Calculated properties

r2SCAN+U run on (010)-oriented CaCoSi2O6 pyroxene surface, terminated by half a plane of O over Ca finished: depth of empty surface states below the conduction band minimum = 0.48 eV, average surface stress (fxx + fyy)/2 (positive in tension) = 1.2 N/m